Computed values

Calculations on Ag$_2$Br$_6$Pu (space group P2$_1$/c, monoclinic) with r2SCAN+rVV10 yield a formation energy relative to the convex hull of 19 meV per atom, an atomization energy per atom of 3.16 eV atom⁻¹, a ρ of 6.05 g/cm3 and a formation energy per atom including spin-orbit coupling of -1.065 eV atom⁻¹.

With r2SCAN+rVV10, we obtain for Ca$_4$ISbTe$_2$ (space group I4/mmm, tetragonal) a formation energy relative to the convex hull of 14 meV per atom, an atomization energy per atom of 3.96 eV atom⁻¹, a ρ of 4.24 g/cm3 and a formation energy per atom including spin-orbit coupling of -1.686 eV atom⁻¹.

Calculations on Cu$_2$MgS$_4$Si (space group Pmn2$_1$, orthorhombic) with r2SCAN meta-GGA yield a formation energy relative to the convex hull of 2 meV per atom, an atomization energy per atom of 4.09 eV atom⁻¹ and a ρ of 3.43 g/cm3. When it is measured, the density is 3.392 g/cm³ (orthorhombic, from X-ray cell).

Calculations on CaCuScTe$_3$ (space group Pnma, orthorhombic) with r2SCAN+rVV10 yield a formation energy relative to the convex hull of 21 meV per atom, an atomization energy per atom of 4.25 eV atom⁻¹, a ρ of 5.60 g/cm3 and a formation energy per atom including spin-orbit coupling of -1.229 eV atom⁻¹.

Calculations on Gd3MgAlS7 (space group P63) with r2SCAN meta-GGA yield a formation energy relative to the convex hull of 10 meV per atom, an atomization energy per atom of 5.19 eV atom⁻¹ and a ρ of 4.86 g/cm3.

With r2SCAN meta-GGA, we obtain for LaAgP4O12 (space group P21/c) a formation energy relative to the convex hull of 0.0 meV per atom, an atomization energy per atom of 5.48 eV atom⁻¹ and a ρ of 3.83 g/cm3.

With r2SCAN meta-GGA, we obtain for BaO$_3$Pd (space group C2/m, monoclinic) a formation energy relative to the convex hull of 26 meV per atom, an atomization energy per atom of 4.57 eV atom⁻¹ and a ρ of 6.79 g/cm3.

With r2SCAN+rVV10, we obtain for CaCl$_6$Cs$_2$Sr (space group Fm$\bar{3}$m, cubic) a formation energy relative to the convex hull of 17 meV per atom, an atomization energy per atom of 4.04 eV atom⁻¹ and a ρ of 3.04 g/cm3.

Calculations on O$_8$P$_2$SrZr (space group P$\bar{3}$m1, trigonal) with r2SCAN meta-GGA yield a formation energy relative to the convex hull of 30 meV per atom, an atomization energy per atom of 6.12 eV atom⁻¹ and a ρ of 3.63 g/cm3.

Calculations on CdCl$_4$GaI (space group C2/m, monoclinic) with r2SCAN+rVV10 yield a formation energy relative to the convex hull of 64 meV per atom, an atomization energy per atom of 2.77 eV atom⁻¹, a ρ of 3.62 g/cm3 and a formation energy per atom including spin-orbit coupling of -1.189 eV atom⁻¹.

Calculations on Ba$_2$FeNbO$_6$ (space group P6$_3$/mmc, hexagonal) with r2SCAN+U yield a formation energy relative to the convex hull of 26 meV per atom and a ρ of 6.27 g/cm3.

Calculations on CdLa$_2$O$_2$Se$_2$ (space group P4$_2$/nmc, tetragonal) with r2SCAN meta-GGA yield a formation energy relative to the convex hull of 0.0 meV per atom, an atomization energy per atom of 5.47 eV atom⁻¹ and a ρ of 6.18 g/cm3. In experiments on CdLa2O2Se2 (P42/nmc), the density is 6.256 g/cm³ (tetragonal, calculated from X-ray cell).

With r2SCAN+rVV10, we obtain for C16H18N2S2 (space group P21/c) a formation energy relative to the convex hull of 186 meV per atom, an atomization energy per atom of 4.78 eV atom⁻¹ and a ρ of 1.35 g/cm3.

Calculations on LiAg3Te2 (space group C2/m) with r2SCAN meta-GGA yield a formation energy relative to the convex hull of 46 meV per atom, an atomization energy per atom of 2.78 eV atom⁻¹, a ρ of 6.61 g/cm3 and a formation energy per atom including spin-orbit coupling of -0.324 eV atom⁻¹.

With r2SCAN+U+rVV10, we obtain for Cl$_6$MnSnV (space group P$\bar{3}$1c, trigonal) a formation energy relative to the convex hull of 29 meV per atom, a ρ of 3.30 g/cm3 and a formation energy per atom including spin-orbit coupling of -1.434 eV atom⁻¹.

Calculations on C16H14N2O10 (space group P-1) with r2SCAN+rVV10 yield a formation energy relative to the convex hull of 206 meV per atom, an atomization energy per atom of 5.13 eV atom⁻¹ and a ρ of 1.69 g/cm3.

Calculations on BrCeO$_4$W (space group Pc, monoclinic) with r2SCAN+U yield a formation energy relative to the convex hull of 0.0 meV per atom and a ρ of 6.72 g/cm3.

With r2SCAN+rVV10, we obtain for BiMgNaSe$_3$ (space group P2$_1$/m, monoclinic) a formation energy relative to the convex hull of 24 meV per atom, an atomization energy per atom of 3.31 eV atom⁻¹, a ρ of 5.65 g/cm3 and a formation energy per atom including spin-orbit coupling of -0.989 eV atom⁻¹.

Calculations on I$_3$Na$_2$Rb (space group Immm, orthorhombic) with r2SCAN+rVV10 yield a formation energy relative to the convex hull of 43 meV per atom, an atomization energy per atom of 2.75 eV atom⁻¹, a ρ of 3.59 g/cm3 and a formation energy per atom including spin-orbit coupling of -1.494 eV atom⁻¹.

Calculations on NaH$_2$PO$_4$·H$_2$O (space group Pna2$_1$, orthorhombic) with r2SCAN meta-GGA yield a formation energy relative to the convex hull of 1 meV per atom, an atomization energy per atom of 4.23 eV atom⁻¹ and a ρ of 2.11 g/cm3. As measured, NaH2PO4·H2O (Pna21) has a density of 2.04 g/cm³ (orthorhombic).

With r2SCAN meta-GGA, we obtain for CdO$_{12}$P$_4$Sr (space group P2$_1$/c, monoclinic) a formation energy relative to the convex hull of 0.0 meV per atom, an atomization energy per atom of 5.26 eV atom⁻¹ and a ρ of 3.59 g/cm3.

With r2SCAN meta-GGA, we obtain for Ce$_3$CrN$_6$ (space group Cmc2$_1$, orthorhombic) a formation energy relative to the convex hull of 0.0 meV per atom, an atomization energy per atom of 5.76 eV atom⁻¹ and a ρ of 6.43 g/cm3.

With r2SCAN+U, we obtain for F$_6$Li$_2$U (space group P$\bar{3}$1m, trigonal) a formation energy relative to the convex hull of 21 meV per atom and a ρ of 5.60 g/cm3.

With r2SCAN meta-GGA, we obtain for CaHgO$_2$ (space group R$\bar{3}$m, rhombohedral) a formation energy relative to the convex hull of 0.0 meV per atom, an atomization energy per atom of 3.98 eV atom⁻¹, a ρ of 6.56 g/cm3 and a formation energy per atom including spin-orbit coupling of -1.935 eV atom⁻¹.

With r2SCAN+U+rVV10, we obtain for Mn$_3$O$_7$Zn (space group R$\bar{3}$, rhombohedral) a formation energy relative to the convex hull of 31 meV per atom and a ρ of 4.91 g/cm3.

With r2SCAN+rVV10, we obtain for GaInS$_3$TeZn (space group P1, triclinic) a formation energy relative to the convex hull of 49 meV per atom, an atomization energy per atom of 3.46 eV atom⁻¹, a ρ of 4.54 g/cm3 and a formation energy per atom including spin-orbit coupling of -0.727 eV atom⁻¹.

With r2SCAN+rVV10, we obtain for C$_{18}$H$_{16}$S$_2$ (space group P$\bar{1}$, triclinic) a formation energy relative to the convex hull of 124 meV per atom, an atomization energy per atom of 5.08 eV atom⁻¹ and a ρ of 1.48 g/cm3.

With r2SCAN+rVV10, we obtain for CsLi$_2$Sb (space group Pmmn, orthorhombic) a formation energy relative to the convex hull of 0.0 meV per atom, an atomization energy per atom of 2.41 eV atom⁻¹, a ρ of 3.56 g/cm3 and a formation energy per atom including spin-orbit coupling of -0.704 eV atom⁻¹.

Calculations on LiBi2MnO6 (space group R3) with r2SCAN+U yield a formation energy relative to the convex hull of 63 meV per atom, a ρ of 8.00 g/cm3 and a formation energy per atom including spin-orbit coupling of -1.497 eV atom⁻¹.

With r2SCAN meta-GGA, we obtain for CmZrO4 (space group R-3m) a formation energy relative to the convex hull of 55 meV per atom, an atomization energy per atom of 6.80 eV atom⁻¹, a ρ of 9.25 g/cm3, a total magnetic moment of 0.00 μB per formula unit and a formation energy per atom including spin-orbit coupling of -3.356 eV atom⁻¹.

With r2SCAN meta-GGA, we obtain for H$_2$Mg (space group Pbca, orthorhombic) a formation energy relative to the convex hull of 47 meV per atom, an atomization energy per atom of 2.35 eV atom⁻¹ and a ρ of 1.63 g/cm3. When H2Mg (P42/mnm) is measured, the cohesive energy is 658.3 kJ/mol, or 2.274 eV per atom (enthalpy of atomisation at 298 K) and the density is 1.45 g/cm³.

Calculations on K3LiMo2O8 (space group P-3m1) with r2SCAN meta-GGA yield a formation energy relative to the convex hull of 26 meV per atom, an atomization energy per atom of 4.99 eV atom⁻¹ and a ρ of 3.31 g/cm3.